Computed values

Q: What does r2SCAN meta-GGA give for Rh6Y2P [Fm-3m, no. 225]?
A: The energy above the convex hull is 0.0 meV atom⁻¹, the atomization energy per atom is 5.80 eV/atom, the Fermi-level density of states is 0.87 per eV per atom, the Sommerfeld parameter γ from the bare DOS at EF is 18.54 mJ/(mol K²) and the density is 9.41 g/cm^3.

Q: What does r2SCAN meta-GGA give for CuPtRh [P3m1, no. 156]?
A: The energy above the convex hull is 70 meV atom⁻¹, the atomization energy per atom is 5.06 eV/atom, the Fermi-level density of states is 0.92 per eV per atom, the Sommerfeld parameter γ from the bare DOS at EF is 6.51 mJ/(mol K²), the density is 14.58 g/cm^3 and the formation enthalpy with spin-orbit coupling is -0.048 eV/atom.

Q: What does r2SCAN meta-GGA give for InPt2Ca2Ge3 [Cm, no. 8]?
A: The energy above the convex hull is 65 meV atom⁻¹, the atomization energy per atom is 4.43 eV/atom, the Fermi-level density of states is 0.36 per eV per atom, the Sommerfeld parameter γ from the bare DOS at EF is 6.72 mJ/(mol K²), the density is 8.35 g/cm^3 and the formation enthalpy with spin-orbit coupling is -0.724 eV/atom.

Task: estimate the r2SCAN meta-GGA result for RuRhAl2 [Fm-3m].
Answer: energy above the convex hull 0.0 meV atom⁻¹, atomization energy per atom 5.72 eV/atom, Fermi-level density of states 0.25 per eV per atom, Sommerfeld parameter γ from the bare DOS at EF 2.32 mJ/(mol K²) and density 8.13 g/cm^3

Task: estimate the r2SCAN meta-GGA result for ZnNi3Fe [C2/m, no. 12].
Answer: energy above the convex hull 65 meV atom⁻¹, atomization energy per atom 4.13 eV/atom, Fermi-level density of states 0.59 per eV per atom, Sommerfeld parameter γ from the bare DOS at EF 7.00 mJ/(mol K²) and density 8.79 g/cm^3

Task: estimate the r²SCAN+rVV10 result for BiSn2Ga [R3m, no. 160].
Answer: energy above the convex hull 128 meV atom⁻¹, atomization energy per atom 3.00 eV/atom, Fermi-level density of states 0.43 per eV per atom, Sommerfeld parameter γ from the bare DOS at EF 4.08 mJ/(mol K²), density 7.81 g/cm^3 and formation enthalpy with spin-orbit coupling 0.130 eV/atom

Q: What does r²SCAN+U give for Co3CuCa2Sr2O12 [Pm, no. 6]?
A: The energy above the convex hull is 118 meV atom⁻¹, the Fermi-level density of states is 0.21 per eV per atom, the Sommerfeld parameter γ from the bare DOS at EF is 10.0 mJ/(mol K²) and the density is 5.24 g/cm^3.

Task: estimate the r2SCAN meta-GGA result for Al2Au2Ag [P-1, no. 2].
Answer: energy above the convex hull 84 meV atom⁻¹, atomization energy per atom 3.63 eV/atom, Fermi-level density of states 0.22 per eV per atom, Sommerfeld parameter γ from the bare DOS at EF 2.55 mJ/(mol K²), density 10.92 g/cm^3 and formation enthalpy with spin-orbit coupling -0.265 eV/atom